With r2SCAN+rVV10, we obtain for Sc4As3S (Cmmm) a volume of the unit cell of 313.8 Å³ and a number of atoms in the cell of 16. Calculations on C3H5AuClN (P21/m) with HSE06+D3(BJ) yield a unit-cell volume (Z = 2) of 273.6 Å³. Calculations on Ta3MoSi2 (Fmm2) with PBEsol yield a conventional cell volume of 370.8 Å³, a number of atoms in the cell of 24 and a volume per atom of 15.45 Å³. With SevenNet-l3i5 (machine-learned potential), we obtain for IrCo5Mo2 (Amm2) a unit-cell volume of 196.3 Å³ and a number of atoms in the cell of 16. With r2SCAN+rVV10, we obtain for cadmium diarsenide (CdAs2) (I4122) a cell volume V (12 atoms) of 298.7 Å³ and a volume per atom of 24.89 Å³. With PET-MAD-S 1.6 (machine-learned potential), we obtain for Al2B3P5 (Cm) a unit-cell volume of 293.9 Å³, a number of atoms in the cell of 20 and a volume per atom of 14.69 Å³. Calculations on SnSi3O8 (Cmmm) with PBEsol yield a cell volume V of 214.3 Å³ and a number of atoms in the cell of 24. Calculations on Ga3AlN2Sb2 (Cm) with MACE-MPA-0 (machine-learned potential) yield a cell volume of 307.7 Å³ and a number of formula units Z of 2. Calculations on Ti2Sm2O5S2 (I4/mmm) with r2SCAN+rVV10 yield a volume of the conventional unit cell (22 atoms) of 334.2 Å³ and a volume per atom of 15.19 Å³. With PET-MAD-S 1.6 (machine-learned potential), we obtain for InCu5F8 (C2/m) (remark: doubtful: it relaxed to a cell whose proportions differ from the given one's by over 8%) a unit cell volume (Z = 2) of 387.7 Å³ and a volume per atom of 13.85 Å³. Calculations on PbCsBr2I (Amm2) with PBEsol yield a unit cell volume of 872.6 Å³ and a number of atoms in the cell of 20. With r2SCAN+rVV10, we obtain for Zn3(AsO4)2 (P21/c) a cell volume V (Z = 4) of 630.2 Å³ and a volume per atom of 12.12 Å³. With r2SCAN, we obtain for AlNiPt2 (P4/mmm) a unit-cell volume of 53.92 Å³, a number of formula units Z of 1 and a volume per atom of 13.48 Å³. Calculations on Cd2ScKF8 (Cm) with PBE yield a cell volume V of 462.4 Å³ and a number of formula units Z of 2. Calculations on Rb2CuCl4 (Cmce) with HSE06+D3 yield a unit-cell volume (Z = 4) of 769.4 Å³ and a volume per atom of 27.48 Å³. Calculations on Sc3ZnN (Pm-3m) with r2SCAN yield a unit cell volume of 84.40 Å³ and a number of atoms in the cell of 5.